First-principles data

hexagonal LaCu$_{2}$(0001)/cubic TiN(100) by r2SCAN+rVV10 → work of separation per unit area 1.74 J m-2, smallest cross-interface atomic separation 1.97 Å, Φ(LaCu$_{2}$) − Φ(TiN) 1.47 eV